| Compound | Space group | Case | Theory | Remark | Result | expt. |
|---|---|---|---|---|---|---|
| Au(100) on NaCl(100) | - | - | r²SCAN+rVV10 with HSE06 band edges | this method failed a lab check: a barrier's change between two metals on one substrate | E_c − E_F at the interface 3.30 eV; E_F − E_v at the interface 3.38 eV | - |
| orthorhombic LuOF | #62 | - | DFT (PBEsol) | - | theoretical E_g^dir 4.987 eV | - |
| Ba6Sb3P | P21/c | - | r²SCAN+rVV10 shifted to the HSE06 gap | - | theoretical absorption onset relative to the band gap 0.16 eV; energy at which direct absorption first reaches 10 per micrometre 1.96 eV; direct-transition absorption coefficient α(589 nm) 15 per μm; maximum theoretical PV efficiency for a 0.5-micrometer-thick absorber (direct absorption only) 28.6 % | - |
| glassy silver-tellurium (14 at.% Ag and 86 at.% Te) | - | - | r²SCAN+rVV10 | a learned potential made the glass | dens. 6.33 g cm⁻³ | - |
| scheelite-type ScVO4 | I41/a | Sc on V's site, in the growth that favours it most | r²SCAN with HSE06 band edges | further charges may be stable | defect formation energy E^f for a mid-gap Fermi level 2.22 eV | - |
| HoTl(100)/FeS₂(100) junction | - | - | r²SCAN+rVV10 | this method failed a lab check: work of separation | W_sep 3.04 J/m² | - |
| Fe₀.₂₅Mn₀.₇₅Si | #198 | randomly mixed alloy | DFT (r2SCAN) | - | average sphere-integrated spin moment magnitude per Fe atom 1.43 Bohr magnetons; average sphere-integrated spin moment magnitude per Mn atom 2.13 Bohr magnetons; average sphere-integrated spin moment magnitude per Si atom 0.11 Bohr magnetons | - |
| MoB(001) on BP(110) | - | - | r²SCAN+rVV10 with HSE06 band edges | this method failed a lab check: a barrier's change between two metals on one substrate | E_c − E_F at the interface 0.937 eV; E_F − E_v at the interface 1.01 eV | - |
| Nb2B3 | Cmcm | dilute Al solute | DFT (r2SCAN) | it replaces Nb; with a chemical potential of -1.39 eV for the replaced atom | ΔH_sol (elemental solute reference) 0.59 eV | - |
| A15 V₃Ge | #223 | -1.5% [001] uniaxial strain | DFT (r2SCAN) | without LO-TO splitting | highest Γ-point phonon frequency 294 cm^-1 | - |
| monoclinic FeB₄O₇ | #11 | - | r²SCAN+U | - | average atomic basin volume of iron from Bader analysis 9.8 Å³; average atomic basin volume of boron from Bader analysis 1.2 Å³; average atomic basin volume of oxygen from Bader analysis 11.1 Å³ | - |
| tetragonal In₂Pd₂Ni₂ZrHf | #115 | - | DFT (r2SCAN) | - | average atomic basin volume of hafnium from Bader analysis 13.6 Å³; average atomic basin volume of zirconium from Bader analysis 13.7 Å³; average atomic basin volume of nickel from Bader analysis 15.7 Å³; average atomic basin volume of palladium from Bader analysis 19.4 Å³; average atomic basin volume of indium from Bader analysis 17.4 Å³ | - |
| rhombohedral VCo₄NiS₈ | #160 | - | DFT (r2SCAN) | - | E_hull 29 meV/atom; atomization energy per atom 4.34 eV per atom; mass per unit volume 4.75 g cm⁻³ | - |
| Hg3Se2Te | P3m1 | - | Stillinger-Weber (force field) | - | minimum optical phonon frequency ω_min at the Γ point (imaginary modes negative) 20.10 cm^-1 | - |
| hexagonal SnInZn₆ | #187 | - | DFT (r2SCAN) | doubtful | electronic DOS in a window of about ±0.2 eV centered on the Fermi energy 0.326 states/eV per atom | - |
| monoclinic ScPdZnO₄ | #15 | - | DFT (r2SCAN) | - | Zn RMS displacement per axis at 0 K 0.041 angstrom; Pd RMS displacement per axis at 0 K 0.032 angstrom; Sc RMS displacement per axis at 0 K 0.042 angstrom; O RMS displacement per axis at 0 K 0.054 angstrom | - |
| cubic Rh₃H₈ | #221 | - | DFT (r2SCAN) | - | V_zz at the Rh nucleus 2.28 ×10²¹ V/m²; EFG asymmetry parameter η at the Rh site 0.00; V_zz at the H nucleus -0.38 ×10²¹ V/m²; EFG asymmetry parameter η at the H site 0.00; absolute value of the nuclear quadrupole coupling constant of hydrogen 0.027 MHz; highest-frequency H NQR line 0.020 MHz | - |
| triclinic HfZrO₄(001) [baddeleyite (001)] on a ScAlN₂(010) [wurtzite (10-10)] substrate | - | - | r²SCAN+rVV10 with HSE06 band edges | - | valence band lineup (HfZrO₄ measured from ScAlN₂) -2.02 eV; conduction band lineup (HfZrO₄ measured from ScAlN₂) -0.86 eV | - |
| monoclinic Al₂O₃ | #13 | - | r²SCAN shifted to the HSE06 gap | - | RI (long-wavelength limit) 1.68; ε_inf 2.84; 589 nm refractive index 1.70; optical birefringence (λ → ∞) 0.008; optical birefringence at 589 nm 0.008; V-number 83 | Al2O3 (corundum, R-3c): refractive index 1.768 (at 589.3 nm, birefringent), size of the birefringence 0.008 (ruby and sapphire varieties); Al2O3 (phase not stated): electronic permittivity 3.1 |
| cubic Rh₃IrZr₄As₄ | #215 | - | DFT (r2SCAN) | - | ΔE_f -1.14 eV per atom | - |
| hexagonal Ga₃PtCa₂ | #194 | - | DFT (r2SCAN) | - | ε_1 at 633 nm -2.9; dielectric loss factor ε″ at 633 nm wavelength 23 | - |
| cubic PtRhHfSc | #216 | - | DFT (r2SCAN) | - | B_0 170 GPa | - |
| Rb2Pu2O7 | P21/c | - | r²SCAN+U | - | E_hull 17 meV/atom; mass per unit volume 6.73 g cm⁻³ | - |
| orthorhombic Pu₂AgRbS₄ | #63 | - | r²SCAN+rVV10 | - | E_hull 14 meV/atom; atomization energy per atom 4.64 eV per atom; mass per unit volume 6.63 g cm⁻³; spin-orbit-corrected formation energy per atom -1.655 eV per atom | - |
| Cd4TeS3 | P-43m | - | G0W0 from r²SCAN | - | theoretical G0W0 band gap 1.88 eV | - |
| Ag3SeO3F3 | R3 | electrons | HSE06+SOC | - | Seebeck coefficient at 900 K and a carrier concentration of 1e+18 cm⁻³ -469 uV/K; Seebeck coefficient at 900 K and a carrier concentration of 1e+19 cm⁻³ -326 uV/K; Seebeck coefficient at 900 K and a carrier concentration of 1e+20 cm⁻³ -151 uV/K | - |
| monoclinic La₄CSe₂S | #10 | - | r²SCAN+rVV10 | - | mean Bader effective charge Q_B of La 1.61 e; mean Bader effective charge Q_B of C -2.11 e; mean Bader effective charge Q_B of Se -1.40 e; mean Bader effective charge Q_B of S -1.52 e | - |
| orthorhombic ZnBi₂B₂O₇ | #32 | - | revPBE | - | theoretical E_g 2.65 eV | ZnBi2B2O7 (phase not stated): band gap 3.03 eV |
| orthorhombic Zn₃Ag₄ | #65 | - | hybrid DFT (HSE06) | - | electronic DOS in a window of about ±0.4 eV centered on the Fermi energy 0.303 states/eV per atom | - |
| spinel MgY₂S₄ | - | Y self-interstitial (Yᵢ) | DD-RSH-CAM | further charges may be stable | (3+/2+) level relative to the valence band maximum 2.63 eV; (3+/2+) level's depth below the conduction band minimum 0.82 eV; (2+/+) level relative to the valence band maximum 2.99 eV; (2+/+) level's depth below the conduction band minimum 0.46 eV | - |
| tetragonal Au₄ScCa₃ | #123 | -1.5% equibiaxial strain in (001) | DFT (PBEsol) | - | cell volume per atom 21.4 Å^3/atom | - |
| orthorhombic PtCuO₂ | #47 | - | r²SCAN+U | - | ΔE_f -0.66 eV per atom | - |